First-principles data

orthorhombic Sn2ScY3 [Ibam] by DFT-r2SCAN -> plasma energy 1.80 eV, rms Fermi velocity ⟨v_F²⟩^(1/2) 2.36 ×10⁵ m/s, ρ_0λ product 38.7 ×10⁻¹⁶ Ω m², lowest free-carrier plasma energy 1.70 eV, largest principal plasma frequency 1.92 eV, best-axis ρλ 34.3 ×10⁻¹⁶ Ω m²
tetragonal Zn4Pt3RhSr2 [P-4m2] by DFT-r2SCAN -> plasma energy 3.72 eV, rms Fermi velocity ⟨v_F²⟩^(1/2) 5.71 ×10⁵ m/s, ρ_0λ product 21.7 ×10⁻¹⁶ Ω m², lowest free-carrier plasma energy 2.63 eV, largest principal plasma frequency 4.16 eV, best-axis ρλ 17.8 ×10⁻¹⁶ Ω m²
orthorhombic CrLiN2 [Pna21] by DFT-r2SCAN -> plasma energy 1.46 eV, rms Fermi velocity ⟨v_F²⟩^(1/2) 1.78 ×10⁵ m/s, ρ_0λ product 43.8 ×10⁻¹⁶ Ω m², lowest free-carrier plasma energy 1.24 eV, largest principal plasma frequency 1.67 eV, best-axis ρλ 33.4 ×10⁻¹⁶ Ω m²
monoclinic Pt2Ni8Si [C2/m] by DFT-r2SCAN -> plasma energy 4.30 eV, rms Fermi velocity ⟨v_F²⟩^(1/2) 2.95 ×10⁵ m/s, ρ_0λ product 10.5 ×10⁻¹⁶ Ω m², lowest free-carrier plasma energy 3.98 eV, largest principal plasma frequency 4.49 eV, best-axis ρλ 8.83 ×10⁻¹⁶ Ω m²
tetragonal Zn4Cu4Pd [I4/mmm] by DFT-r2SCAN -> plasma energy 8.06 eV, rms Fermi velocity ⟨v_F²⟩^(1/2) 10.4 ×10⁵ m/s, ρ_0λ product 8.20 ×10⁻¹⁶ Ω m², lowest free-carrier plasma energy 7.96 eV, largest principal plasma frequency 8.27 eV, best-axis ρλ 8.03 ×10⁻¹⁶ Ω m²
NaAg2TcCl8 [P2/m] by r2SCAN+rVV10 -> plasma energy 0.59 eV, rms Fermi velocity ⟨v_F²⟩^(1/2) 1.35 ×10⁵ m/s, ρ_0λ product 214 ×10⁻¹⁶ Ω m², lowest free-carrier plasma energy 0.25 eV, largest principal plasma frequency 0.83 eV, best-axis ρλ 133 ×10⁻¹⁶ Ω m²
orthorhombic Ho2Te5 [Cmcm] by r2SCAN+rVV10 -> plasma energy 5.66 eV, rms Fermi velocity ⟨v_F²⟩^(1/2) 14.9 ×10⁵ m/s, ρ_0λ product 23.2 ×10⁻¹⁶ Ω m², lowest free-carrier plasma energy 0.17 eV, largest principal plasma frequency 6.96 eV, best-axis ρλ 15.4 ×10⁻¹⁶ Ω m²
orthorhombic MnNiCuSe4 [Imma] by DFT-r2SCAN -> plasma energy 2.60 eV, rms Fermi velocity ⟨v_F²⟩^(1/2) 3.47 ×10⁵ m/s, ρ_0λ product 26.9 ×10⁻¹⁶ Ω m², lowest free-carrier plasma energy 2.53 eV, largest principal plasma frequency 2.67 eV, best-axis ρλ 25.1 ×10⁻¹⁶ Ω m²
Sc2TiCo2 [C2/c] by DFT-r2SCAN -> plasma energy 2.32 eV, rms Fermi velocity ⟨v_F²⟩^(1/2) 1.95 ×10⁵ m/s, ρ_0λ product 19.0 ×10⁻¹⁶ Ω m², lowest free-carrier plasma energy 2.02 eV, largest principal plasma frequency 2.75 eV, best-axis ρλ 14.8 ×10⁻¹⁶ Ω m²
rhombohedral Pd9Ca2Sr [R-3m] by DFT-r2SCAN -> plasma energy 3.02 eV, rms Fermi velocity ⟨v_F²⟩^(1/2) 2.81 ×10⁵ m/s, ρ_0λ product 18.2 ×10⁻¹⁶ Ω m², lowest free-carrier plasma energy 2.36 eV, largest principal plasma frequency 3.30 eV, best-axis ρλ 15.1 ×10⁻¹⁶ Ω m²
orthorhombic In2MgSr [Cmcm] by DFT-r2SCAN -> plasma energy 3.94 eV, rms Fermi velocity ⟨v_F²⟩^(1/2) 6.42 ×10⁵ m/s, ρ_0λ product 21.1 ×10⁻¹⁶ Ω m², lowest free-carrier plasma energy 3.56 eV, largest principal plasma frequency 4.37 eV, best-axis ρλ 17.8 ×10⁻¹⁶ Ω m²
Ca7Sn2GeN2 [Cmmm] by DFT-r2SCAN -> plasma energy 1.37 eV, rms Fermi velocity ⟨v_F²⟩^(1/2) 4.73 ×10⁵ m/s, ρ_0λ product 138 ×10⁻¹⁶ Ω m², lowest free-carrier plasma energy 0.55 eV, largest principal plasma frequency 1.83 eV, best-axis ρλ 81.2 ×10⁻¹⁶ Ω m²
tetragonal SnAlMg6 [P4/mmm] by DFT-r2SCAN -> plasma energy 6.93 eV, rms Fermi velocity ⟨v_F²⟩^(1/2) 10.4 ×10⁵ m/s, ρ_0λ product 11.2 ×10⁻¹⁶ Ω m², lowest free-carrier plasma energy 6.80 eV, largest principal plasma frequency 6.99 eV, best-axis ρλ 11.0 ×10⁻¹⁶ Ω m²
monoclinic Fe2BaAsN2 [P21/m] by DFT-r2SCAN -> plasma energy 1.63 eV, rms Fermi velocity ⟨v_F²⟩^(1/2) 2.34 ×10⁵ m/s, ρ_0λ product 46.5 ×10⁻¹⁶ Ω m², lowest free-carrier plasma energy 0.64 eV, largest principal plasma frequency 2.57 eV, best-axis ρλ 20.0 ×10⁻¹⁶ Ω m²
orthorhombic Cr3W3B4 [Amm2] by DFT-r2SCAN -> plasma energy 3.13 eV, rms Fermi velocity ⟨v_F²⟩^(1/2) 3.15 ×10⁵ m/s, ρ_0λ product 17.1 ×10⁻¹⁶ Ω m², lowest free-carrier plasma energy 2.92 eV, largest principal plasma frequency 3.35 eV, best-axis ρλ 13.5 ×10⁻¹⁶ Ω m²
Ca5In4Ge [P4/mmm] by DFT-r2SCAN -> plasma energy 5.37 eV, rms Fermi velocity ⟨v_F²⟩^(1/2) 8.49 ×10⁵ m/s, ρ_0λ product 15.0 ×10⁻¹⁶ Ω m², lowest free-carrier plasma energy 4.80 eV, largest principal plasma frequency 5.64 eV, best-axis ρλ 13.4 ×10⁻¹⁶ Ω m²
monoclinic InAg3Cl7 [Cm] by r2SCAN+rVV10 -> plasma energy 1.55 eV, rms Fermi velocity ⟨v_F²⟩^(1/2) 2.43 ×10⁵ m/s, ρ_0λ product 57.2 ×10⁻¹⁶ Ω m², lowest free-carrier plasma energy 0.38 eV, largest principal plasma frequency 2.51 eV, best-axis ρλ 23.9 ×10⁻¹⁶ Ω m²
Ta2WGe6 [C222] by DFT-r2SCAN -> plasma energy 2.83 eV, rms Fermi velocity ⟨v_F²⟩^(1/2) 4.35 ×10⁵ m/s, ρ_0λ product 29.2 ×10⁻¹⁶ Ω m², lowest free-carrier plasma energy 2.62 eV, largest principal plasma frequency 3.14 eV, best-axis ρλ 24.3 ×10⁻¹⁶ Ω m²
rhombohedral Al2ZnBa [R-3m] by DFT-r2SCAN -> plasma energy 4.16 eV, rms Fermi velocity ⟨v_F²⟩^(1/2) 5.44 ×10⁵ m/s, ρ_0λ product 17.5 ×10⁻¹⁶ Ω m², lowest free-carrier plasma energy 3.42 eV, largest principal plasma frequency 4.48 eV, best-axis ρλ 15.9 ×10⁻¹⁶ Ω m²
trigonal Cu2CeKP2 [P-3m1] by DFT-r2SCAN -> plasma energy 0.93 eV, rms Fermi velocity ⟨v_F²⟩^(1/2) 1.56 ×10⁵ m/s, ρ_0λ product 121 ×10⁻¹⁶ Ω m², lowest free-carrier plasma energy 0.08 eV, largest principal plasma frequency 1.13 eV, best-axis ρλ 80.7 ×10⁻¹⁶ Ω m²
orthorhombic SnMgCe [Pnma] by DFT-r2SCAN -> plasma energy 1.45 eV, rms Fermi velocity ⟨v_F²⟩^(1/2) 2.38 ×10⁵ m/s, ρ_0λ product 64.4 ×10⁻¹⁶ Ω m², lowest free-carrier plasma energy 1.06 eV, largest principal plasma frequency 1.63 eV, best-axis ρλ 54.0 ×10⁻¹⁶ Ω m²
hexagonal TlZnLa [P63/mmc] by DFT-r2SCAN -> plasma energy 2.67 eV, rms Fermi velocity ⟨v_F²⟩^(1/2) 4.96 ×10⁵ m/s, ρ_0λ product 37.0 ×10⁻¹⁶ Ω m², lowest free-carrier plasma energy 2.12 eV, largest principal plasma frequency 2.91 eV, best-axis ρλ 33.4 ×10⁻¹⁶ Ω m²
tetragonal IrMg2 [I4/mmm] by DFT-r2SCAN -> plasma energy 5.20 eV, rms Fermi velocity ⟨v_F²⟩^(1/2) 7.73 ×10⁵ m/s, ρ_0λ product 14.3 ×10⁻¹⁶ Ω m², lowest free-carrier plasma energy 4.71 eV, largest principal plasma frequency 6.07 eV, best-axis ρλ 11.6 ×10⁻¹⁶ Ω m²
orthorhombic Ag2RhBa3 [Pnma] by DFT-r2SCAN -> plasma energy 1.71 eV, rms Fermi velocity ⟨v_F²⟩^(1/2) 2.49 ×10⁵ m/s, ρ_0λ product 44.2 ×10⁻¹⁶ Ω m², lowest free-carrier plasma energy 1.61 eV, largest principal plasma frequency 1.83 eV, best-axis ρλ 40.5 ×10⁻¹⁶ Ω m²
Sc4Ru2CuIn [R-3m] by DFT-r2SCAN -> plasma energy 4.19 eV, rms Fermi velocity ⟨v_F²⟩^(1/2) 4.62 ×10⁵ m/s, ρ_0λ product 13.9 ×10⁻¹⁶ Ω m², lowest free-carrier plasma energy 4.06 eV, largest principal plasma frequency 4.25 eV, best-axis ρλ 13.4 ×10⁻¹⁶ Ω m²
tetragonal Zn5Au4 [I4/mmm] by DFT-r2SCAN -> plasma energy 8.17 eV, rms Fermi velocity ⟨v_F²⟩^(1/2) 12.7 ×10⁵ m/s, ρ_0λ product 9.69 ×10⁻¹⁶ Ω m², lowest free-carrier plasma energy 8.17 eV, largest principal plasma frequency 8.18 eV, best-axis ρλ 9.62 ×10⁻¹⁶ Ω m²
monoclinic SnPtBa2 [P21/m] by DFT-r2SCAN -> plasma energy 0.70 eV, rms Fermi velocity ⟨v_F²⟩^(1/2) 2.62 ×10⁵ m/s, ρ_0λ product 333 ×10⁻¹⁶ Ω m², lowest free-carrier plasma energy 0.35 eV, largest principal plasma frequency 1.06 eV, best-axis ρλ 167 ×10⁻¹⁶ Ω m²
tetragonal Pt2SrGe2 [P4/nmm] by DFT-r2SCAN -> plasma energy 4.90 eV, rms Fermi velocity ⟨v_F²⟩^(1/2) 6.59 ×10⁵ m/s, ρ_0λ product 13.8 ×10⁻¹⁶ Ω m², lowest free-carrier plasma energy 2.83 eV, largest principal plasma frequency 5.66 eV, best-axis ρλ 10.1 ×10⁻¹⁶ Ω m²
monoclinic NpAuI6 [C2/m] by r2SCAN+rVV10 -> plasma energy 0.56 eV, rms Fermi velocity ⟨v_F²⟩^(1/2) 1.40 ×10⁵ m/s, ρ_0λ product 251 ×10⁻¹⁶ Ω m², lowest free-carrier plasma energy 0.14 eV, largest principal plasma frequency 0.79 eV, best-axis ρλ 130 ×10⁻¹⁶ Ω m²
Mg5RhCu4 [P4/mmm] by DFT-r2SCAN -> plasma energy 6.38 eV, rms Fermi velocity ⟨v_F²⟩^(1/2) 8.99 ×10⁵ m/s, ρ_0λ product 11.5 ×10⁻¹⁶ Ω m², lowest free-carrier plasma energy 5.44 eV, largest principal plasma frequency 6.81 eV, best-axis ρλ 10.3 ×10⁻¹⁶ Ω m²
tetragonal AuCu3Hf2 [P4mm] by DFT-r2SCAN -> plasma energy 3.27 eV, rms Fermi velocity ⟨v_F²⟩^(1/2) 4.61 ×10⁵ m/s, ρ_0λ product 22.3 ×10⁻¹⁶ Ω m², lowest free-carrier plasma energy 2.61 eV, largest principal plasma frequency 3.55 eV, best-axis ρλ 19.0 ×10⁻¹⁶ Ω m²
Ti3Ta2Nb2 [C2/m] by DFT-r2SCAN -> plasma energy 5.22 eV, rms Fermi velocity ⟨v_F²⟩^(1/2) 3.45 ×10⁵ m/s, ρ_0λ product 6.65 ×10⁻¹⁶ Ω m², lowest free-carrier plasma energy 4.50 eV, largest principal plasma frequency 6.03 eV, best-axis ρλ 4.91 ×10⁻¹⁶ Ω m²